First-principles data

Q: What does r2SCAN+rVV10 give for Cs2ThSnTe4 (space group P2/m)?
A: The occupied Sn 5s band center relative to the valence band maximum is -5.46 eV, the number of 5p electrons per tin atom in filled states is 1.8, the number of 5s electrons per tellurium atom in filled states is 1.7, the occupied Te 5s band center relative to the valence band maximum is -10.51 eV, the number of 5p electrons per tellurium atom in filled states is 4.7 and the occupied Te 5p band center relative to the valence band maximum is -1.93 eV.

Task: estimate the r2SCAN+rVV10 result for PuI2Cl6 (space group C2/c).
Answer: occupied Cl 3p band center relative to the valence band maximum -2.95 eV

Task: estimate the r2SCAN+U result for Li2MnGeCl6 (space group R3).
Answer: occupied Cl 3p band center relative to the valence band maximum -2.60 eV

Task: estimate the r2SCAN+U result for PuBrCl2 (space group Cc).
Answer: occupied Cl 3p band center relative to the valence band maximum -2.78 eV

Task: estimate the r2SCAN+rVV10 result for Cs3Ag3Ta2S8 (space group C2).
Answer: occupied S 3p band center relative to the valence band maximum -2.37 eV

Q: What does r2SCAN+rVV10 give for Rb2AgNbSe4 (space group Fddd)?
A: The occupied Se 4p band center relative to the valence band maximum is -1.87 eV.

Task: estimate the r2SCAN+rVV10 result for NpH2Br6 (space group Pnnm).
Answer: occupied Br 4p band center relative to the valence band maximum -1.89 eV

Q: What does r2SCAN+rVV10 give for YAgCdCl6 (space group P-31c)?
A: The occupied Cl 3p band center relative to the valence band maximum is -2.40 eV.

Q: What does r2SCAN+rVV10 give for BaGe2Br6 (space group C2/m)?
A: The occupied Br 4p band center relative to the valence band maximum is -2.39 eV.

Q: What does r2SCAN+rVV10 give for CsRbTiSe2S (space group C2/m)?
A: The occupied Se 4p band center relative to the valence band maximum is -1.34 eV, the number of 3p electrons per sulfur atom in filled states is 4.9 and the occupied S 3p band center relative to the valence band maximum is -1.33 eV.

Q: What does r2SCAN+rVV10 give for Cs3InI4 (space group Cmmm)?
A: The occupied I 5p band center relative to the valence band maximum is -1.25 eV.

Q: What does r2SCAN+rVV10 give for CsGdMnS3 (space group Cmcm)?
A: The occupied Mn 3d band center relative to the valence band maximum is -2.41 eV, the number of 3p electrons per sulfur atom in filled states is 4.9 and the occupied S 3p band center relative to the valence band maximum is -2.21 eV.

Q: What does r2SCAN+rVV10 give for Rb4HgP2S8 (space group P-1)?
A: The occupied S 3p band center relative to the valence band maximum is -1.94 eV.

Task: estimate the r2SCAN+U result for Cs2KNpCl6 (space group R-3m).
Answer: occupied Np 5f band center relative to the valence band maximum -0.31 eV, number of 3p electrons per chlorine atom in filled states 5.6 and occupied Cl 3p band center relative to the valence band maximum -3.26 eV

Task: estimate the r2SCAN+rVV10 result for K2SiAs2 (space group Ibam).
Answer: occupied As 4p band center relative to the valence band maximum -2.15 eV